{"compound": "Cd4P2I3", "space_group": "Pbca", "method": "HSE06 hybrid DFT", "formation energy [eV/atom]": -0.44}